Simulation summary

Task: estimate the r²SCAN result for SnIn₂Sr₃ (Cmmm).
Answer: calculated electronic band gap 0.00 eV

Q: What does r²SCAN with spin–orbit coupling give for electrons in LaScMoO6 (P312)?
A: The absolute Seebeck coefficient S(T = 900 K) at doping level N = 1e+18 cm⁻³ is -823 uV/K, the absolute Seebeck coefficient S(T = 900 K) at doping level N = 1e+19 cm⁻³ is -625 uV/K, the absolute Seebeck coefficient S(T = 900 K) at doping level N = 1e+20 cm⁻³ is -427 uV/K and the absolute Seebeck coefficient S(T = 900 K) at doping level N = 1e+21 cm⁻³ is -234 uV/K.